Computed values

monoclinic Ge(BF$_4$)$_2$ [C2]
functional: r2SCAN+rVV10
constant-volume heat capacity at 50 K: 53 J/(mol K)
constant-volume heat capacity at 100 K: 101 J/(mol K)
constant-volume heat capacity at 200 K: 157 J/(mol K)
constant-volume heat capacity at 298 K: 192 J/(mol K)
constant-volume heat capacity at 600 K: 242 J/(mol K)
constant-volume heat capacity at 1000 K: 261 J/(mol K)

orthorhombic Ca$_2$PbO$_4$ [Pbam]
functional: r2SCAN meta-GGA
entropy of lattice vibrations at 50 K: 9.1 J/(mol K)
entropy of lattice vibrations at 100 K: 35.7 J/(mol K)
entropy of lattice vibrations at 200 K: 98.0 J/(mol K)
entropy of lattice vibrations at 298 K: 151.2 J/(mol K)
entropy of lattice vibrations at 600 K: 261.1 J/(mol K)
entropy of lattice vibrations at 1000 K: 347.2 J/(mol K)

YSc5Ir6 [Cmmm]
functional: r2SCAN meta-GGA
energy above hull (E$_{hull}$): 30 meV/atom
crystal binding energy relative to isolated atoms: 6.63 eV/atom
DOS at the Fermi level: 0.27 per eV per atom
unenhanced Sommerfeld coefficient γ: 7.6 mJ/(mol K²)
mass density: 11.84 g/cm^3
E$_{form}$ (SOC): -1.029 eV/atom

Au$_8$Al$_3$ with nickel occupying 10 out of 32 gold sites
functional: r2SCAN meta-GGA
remark: it fails the test of stability
relative volume of formation: -3.05 %
heat of formation (ΔH$_{form}$): -0.2927 eV/atom
reaction energy for formation from competing phases: 0.0631 eV/atom